Crystal  Symmetry  System  Functional  Result
La-Ni-Ag compound La$_4$NiAg$_3$  #123  -  r²SCAN  convex hull distance ΔE$_{hull}$ 38 meV atom⁻¹; cohesive energy E$_c$ 3.86 eV per atom; electronic density of states at the Fermi level N(E$_F$) 0.92 per eV per atom; γ$_{band}$ 17.36 mJ/(mol K²); theoretical density 7.44 g/cc
Rh-Ni compound RhNi$_4$  #139  biaxial ε$_∥$ = -1%, (001) plane  PBEsol+DMFT  electronic specific-heat coefficient γ 56.15 mJ/(mol K²)
calcium ruthenium germanide CaRuGe$_2$  #11  -  r²SCAN  convex hull distance ΔE$_{hull}$ 30 meV atom⁻¹; cohesive energy E$_c$ 4.57 eV per atom; electronic density of states at the Fermi level N(E$_F$) 0.41 per eV per atom; γ$_{band}$ 3.88 mJ/(mol K²); theoretical density 6.01 g/cc
melilite-type Ba$_2$FeGe$_2$O$_7$  -  -  r2SCAN+U  phonon entropy at 50 K 32 J/(mol K); phonon entropy at 100 K 97 J/(mol K); phonon entropy at 200 K 209 J/(mol K); phonon entropy at 298 K 295 J/(mol K); phonon entropy at 600 K 476 J/(mol K); phonon entropy at 1000 K 623 J/(mol K)
LaNO$_2$Sc$_2$  #164  -  r²SCAN  convex hull distance ΔE$_{hull}$ 55 meV atom⁻¹; cohesive energy E$_c$ 6.59 eV per atom; electronic density of states at the Fermi level N(E$_F$) 0.18 per eV per atom; γ$_{band}$ 2.52 mJ/(mol K²); theoretical density 5.90 g/cc
CsLa2CuTeS3  Cmcm  -  r2SCAN+rVV10  phonon entropy at 50 K 52.0 J/(mol K); phonon entropy at 100 K 129.6 J/(mol K); phonon entropy at 200 K 242.4 J/(mol K); phonon entropy at 298 K 316.8 J/(mol K); phonon entropy at 600 K 452.8 J/(mol K); phonon entropy at 1000 K 553.6 J/(mol K)
MoS$_2$Se$_6$W$_3$  #156  -  r2SCAN+rVV10  phonon entropy at 50 K 26 J/(mol K); phonon entropy at 100 K 95 J/(mol K); phonon entropy at 200 K 233 J/(mol K); phonon entropy at 298 K 336 J/(mol K); phonon entropy at 600 K 534 J/(mol K); phonon entropy at 1000 K 684 J/(mol K)
Ta-Co compound TaCo$_5$  #189  cell parameters taken from TaCu$_5$  PBEsol+DMFT  electronic specific-heat coefficient γ 63.96 mJ/(mol K²)
Ba-La-Au-Zn compound Ba$_2$LaAu$_2$Zn  #123  -  a learned potential, harmonic, on a structure that the potential relaxed and DFT didn't  first phononic band gap edge ratio from a machine-learned interatomic potential (upper/lower, 1 when there is no gap) 1; vibrational zero-point energy calculated with a machine learning force field 13.2 meV atom⁻¹; MLIP vibrational entropy S$_{vib}$ at 298 K 321.6 J/(mol K)
BaAu3As  I4mm  -  r²SCAN  convex hull distance ΔE$_{hull}$ 62 meV atom⁻¹; cohesive energy E$_c$ 3.62 eV per atom; electronic density of states at the Fermi level N(E$_F$) 0.32 per eV per atom; γ$_{band}$ 3.80 mJ/(mol K²); theoretical density 11.3 g/cc; ΔH$_f$ (incl. SOC) -0.585 eV per atom
Ca3MgAl  Pm-3m  -  r²SCAN  convex hull distance ΔE$_{hull}$ 72 meV atom⁻¹; cohesive energy E$_c$ 2.41 eV per atom; electronic density of states at the Fermi level N(E$_F$) 0.64 per eV per atom; γ$_{band}$ 7.55 mJ/(mol K²); theoretical density 1.82 g/cc
As$_2$PS$_3$Y$_6$  #12  -  r²SCAN  convex hull distance ΔE$_{hull}$ 7 meV atom⁻¹; cohesive energy E$_c$ 5.65 eV per atom; electronic density of states at the Fermi level N(E$_F$) 0.32 per eV per atom; γ$_{band}$ 8.9 mJ/(mol K²); theoretical density 4.95 g/cc